compound & symmetry & case & functional & remark & result \\
\hline
Zr5Ge2As2 & Cmce & - & DFT (r2SCAN) & - & average interband ε₂ between 800 and 2500 nm 38 \\
Pm-3m Ni3Si(110) on R-3m CuAlO2(01-12) & - & - & r2SCAN+rVV10 & - & d$_{min}$ (film–substrate) 2.02 angstrom; interface dipole barrier 0.65 eV \\
Rb2EuCl4 & I4/mmm & - & r2SCAN+rVV10 & - & m$_h$* (ab plane) 14 m0 \\
Cu$_2$Ga$_2$SSe$_3$ & C2 & Se 3d5/2 level & hybrid DFT (HSE06) & - & E$_B$ referred to the valence-band maximum (VBM) 53.42 eV \\
Bi$_4$HgPb$_2$Zn & I-4 & lattice fixed to that of HgZnSn$_2$Bi$_4$ & hybrid DFT (HSE06) & - & density of states within about 0.2 eV of the Fermi energy 0.126 states/eV per atom \\
Cs$_2$O$_7$Pb$_2$Ti$_2$ & P-3m1 & - & DFT (r2SCAN) & - & average electron effective mass 0.84 m0 \\
Co$_2$PdPtSi$_2$ & P4mm & +2.25% [110] uniaxial strain & hybrid DFT (HSE06) & without LO-TO splitting & top zone-centre optical mode 444 cm⁻¹ \\
Se$_4$TaTi & P2/m & - & r2SCAN+rVV10 & - & total DOS at the Fermi energy calculated with SOC 0.39 per eV per atom \\